Q: What does r²SCAN give for Y2Fe5C4 (Fmmm)?
A: The volume is 11 Å³ per atom.

Task: estimate the r2SCAN with hybrid band edges result for amorphous Ti0.9Al0.1O1.42N0.35 on GaN (remark: a learned potential made the glass).
Answer: hole barrier 0.0940 eV

Q: What does TM give for In4Se3S (R3m) (+0.5% uniaxial strain along [11-20])?
A: The theoretical band gap is 0.7 eV.

Q: What does r2SCAN+rVV10 give for C22H18Br2N2O8 (C2/m)?
A: The mean Bader basin volume (C) is 9.2 Å³, the mean Bader basin volume (H) is 4.2 Å³, the mean Bader basin volume (O) is 16.8 Å³, the mean Bader basin volume (N) is 12.5 Å³ and the mean Bader basin volume (Br) is 35.1 Å³.

Task: estimate the HSE result for a vacancy–Y defect pair (v_O–Y_Hf) in monoclinic HfO2 (remark: shallow levels aren't counted).
Answer: highest stable charge 1 e and lowest stable charge -2 e

Task: estimate the r2SCAN+U result for CeNp3O8 (Cmmm).
Answer: site moments (Ce) 0.08 μB

Q: What does r2SCAN with HSE06 band edges give for a missing Bi atom in BaBi2O6 (P-31m) (in equilibrium with the phases into which the crystal would decompose)?
A: The formation energy with Fermi level at valence band top (charge +3) is -1.14 eV, the formation energy with Fermi level at valence band top (charge +2) is -0.15 eV, the formation energy with Fermi level at valence band top (charge +1) is 1.45 eV and the formation energy with Fermi level at valence band top (charge 0) is 3.38 eV.

Q: What does r²SCAN give for A15 Mo3Ge?
A: The interband ε2 (0.5 eV) is 78, the interband ε2 (0.75 eV) is 37, the interband ε2 (1 eV) is 37, the interband ε2 (1.25 eV) is 24, the interband ε2 (1.5 eV) is 26 and the interband ε2 (2 eV) is 31.

Task: estimate the r2SCAN+D3(BJ)-ATM result for MgLaNO (Pmc2_1).
Answer: volume 16 Å³ per atom

Q: What does r2SCAN+rVV10 give for CsNaHfSe3 (Cmcm)?
A: The electron mass (along c) is 0.27 m_e, the electron mass (along a) is 0.66 m_e and the electron mass (along b) is 39 m_e.

Task: estimate the r2SCAN+rVV10 result for Ba2GaSbS5 (Pnma) (at 600 K).
Answer: lattice thermal conductivity (a) 0.82 W/(m K), lattice thermal conductivity (b) 0.83 W/(m K) and lattice thermal conductivity (c) 0.78 W/(m K)

Q: What does r2SCAN+rVV10 give for CsPb(BF4)Br2 (P-4m2)?
A: The energy above hull is 28 meV/atom, the cohesive energy is 4.37 eV/atom, the density is 4.62 g/cm³ and the formation energy with spin-orbit coupling is -2.484 eV/atom.

Task: estimate the r²SCAN result for Cs2KGa3F12 (R-3m).
Answer: quadrupole coupling size (K) 2.61 MHz, highest NQR line (K) 1.31 MHz, field gradient Vzz (Ga) -9.48 ×10²¹ V/m², field gradient's asymmetry (Ga) 0.03, quadrupole coupling size (Ga) 39.2 MHz and highest NQR line (Ga) 19.6 MHz

Q: What does r2SCAN+U give for BaCo2SbF8 (P-1)?
A: The states at the Fermi level per eV per atom of its element (Ba 5d) is 0.034, the states at the Fermi level per eV per atom of its element (Co 3d) is 3.72, the states at the Fermi level per eV per atom of its element (Sb 5s) is 0.004, the states at the Fermi level per eV per atom of its element (Sb 5p) is 0.30 and the states at the Fermi level per eV per atom of its element (F 2p) is 0.028.

Task: estimate the r2SCAN and r2SCAN+rVV10 result for Ba4Sb2O (I4mm) (remark: signs depend on the cell's orientation).
Answer: ions' part of the Pockels coefficient (r33) -2.64 pm/V, ions' part of the Pockels coefficient (r51) 3.15 pm/V and ions' part of the Pockels coefficient (r13) 1.82 pm/V

Q: What does r2SCAN + SOC give for BiPtSbO6 (P-31c)?
A: The undoped Seebeck coefficient (a, 900 K) is -304 μV/K and the undoped Seebeck coefficient (c, 900 K) is -508 μV/K.

Q: What does r²SCAN give for Pd2Cd3 (P-3m1)?
A: The formation energy is -0.3 eV per atom.

Q: What does r2SCAN+rVV10 give for Ca3Sn2S7 (Ima2)?
A: The electron mass (along b) is 1.4 m_e, the electron mass (along a) is 2.5 m_e and the electron mass (along c) is 11 m_e.

Q: What does GGA-PBEsol give for Ti2Pt2NiCuAl2 (P-4m2)?
A: The volume is 14 Å³ per atom.

Task: estimate the r2SCAN+rVV10 with HSE06 band edges result for a substitutional Br impurity at the Se site in 2H-MoSe2 (in the growth that favours it most).
Answer: formation energy with Fermi level in mid gap 1.10 eV

Task: estimate the AM05 result for NaBiTi2O6 (C2/c).
Answer: formation energy -2.5 eV per atom

Q: What does PBEsol+DMFT give for VSnSe4 (C2/m) (on the lattice of VPtSe4)?
A: The largest lasting moment of a d shell in the paramagnet is 0.842 μB, the largest instantaneous moment of a d shell is 1.995 μB and the mass enhancement of the quasiparticles is 1.616.

Task: estimate the r2SCAN+rVV10 with HSE06 band edges result for a native As interstitial in K3BAs2 (C2/c) (in the growth that favours it most) (remark: further charges may be stable).
Answer: formation energy with Fermi level at valence band top (charge +2) 2.00 eV, formation energy with Fermi level at valence band top (charge +1) 1.58 eV, formation energy with Fermi level at valence band top (charge 0) 1.32 eV and formation energy with Fermi level at valence band top (charge -1) 2.75 eV

Q: What does r²SCAN give for MnRh6Pt (P4/mmm)?
A: The largest spin moment within a sphere is 3.74 μB.